DFT results

We ran r2SCAN with hybrid band edges on an amorphous Al2Ba2O5/GaN gate stack (remark: a learned potential made the glass; this method failed a lab check: barrier for electrons) and found that its electron injection barrier is 1.71 eV.
When Zr4CuSnC2 in P-6m2 is calculated with r2SCAN, the Sn 5p orbital occupancy per atom is 2.8, the centroid of the occupied Sn 5p PDOS (EF = 0) is -2.94 eV, the C 2p orbital occupancy per atom is 3.3 and the centroid of the occupied C 2p PDOS (EF = 0) is -3.31 eV.
We ran r2SCAN on monoclinic CaCuP2O7 (001) in P21/c, no. 14 (terminated by a half layer of O over P, O, O, a half layer of O and Cu) and found that its outward shift δz of outer O atoms with respect to mid-slab is 0.04 Å.
We ran r2SCANh on orthorhombic ScIn2AlN4 in Amm2, no. 38 and found that its calculated minimum direct energy gap is 2.317 eV.
We ran r2SCAN on orthorhombic Na3AlAs2 in Ibam, no. 72 and found that its 1D u_rms(Na) at 298 K is 0.176 Å, its 1D u_rms(Al) at 298 K is 0.109 Å and its 1D u_rms(As) at 298 K is 0.116 Å.
When Ag2SnF6 in P21/c is calculated with r2SCAN, the K/G is 3.36, the P-wave velocity VP is 2.29 km/s, the transverse sound velocity is 1.06 km/s, the Debye velocity is 1.19 km/s, the Debye characteristic temperature is 139 K and the κph,min is 0.38 W/(m·K).
When ScCoAs2 in P4/nmm is calculated with r2SCAN, the calculated energy gap is 0.00 eV.
When orthorhombic In3SbSe2 in Fmmm, no. 69 is calculated with PBEsol, the electronic DOS in a window of about ±0.4 eV centered on the Fermi energy is 0.333 states/eV per atom.
We ran r2SCAN + SOC on trigonal Li3TbBi2 in P-3m1, no. 164 (remark: The undoped crystal's own electrons and holes change the coefficient by 10 μV/K or more up to 10²⁰ per cm³ at 300 K, up to 10²⁰ at 600 K and up to 10²⁰ at 900 K, and the second set's often at heavier doping and lower temperature too. Those values, of which some even have their sign reversed, hang on the overlap, and on giving electrons and holes the same relaxation time. r2SCAN can close a real gap. In the DFT code and without spin-orbit coupling, HSE06 gives these bands a gap of 0.02 eV) and found that its S (undoped, 300 K) is -17 uV/K, its S (undoped, 600 K) is -24 uV/K and its S (undoped, 900 K) is -25 uV/K.
We ran r2SCAN on orthorhombic Y4NiSn8 in Pmm2, no. 25 and found that its ⟨V_Bader⟩(Y) is 17.3 Å^3, its ⟨V_Bader⟩(Ni) is 16.6 Å^3 and its ⟨V_Bader⟩(Sn) is 29.9 Å^3.
When orthorhombic BaIn2Te2S2 in Cccm, no. 66 is calculated with r2SCAN+rVV10, the bulk modulus K is 29 GPa.
When orthorhombic SrPdGe2 in Cmcm, no. 63 is calculated with r2SCAN, the bulk resistivity times mean free path along the axis where the product is largest is 30.9 ×10⁻¹⁶ Ω m².
We ran r2SCAN on triclinic AuW23N48 in P1, no. 1 (remark: the magnetic order is undecided) and found that its net magnetic moment μ is 0.04 Bohr magnetons per atom.
When orthorhombic Ca3Zn2Sn3 in Cmcm, no. 63 is calculated with r2SCAN, the real relative permittivity (n² − k²) at 633 nm is 7.3 and the dielectric loss factor ε″ at 633 nm wavelength is 28.
When Al4Se3S3 in Cm (-0.5% uniaxial strain along [001]) is calculated with rVV10 (remark: without LO-TO splitting), the highest Γ-point phonon frequency is 481 1/cm.
When monoclinic Fe3CrV4O16 in C2, no. 5 is calculated with HSE06, the magnitude of the largest Fe magnetic moment within atomic spheres is 3.99 μ_B and the magnitude of the largest Cr magnetic moment within atomic spheres is 2.39 μ_B.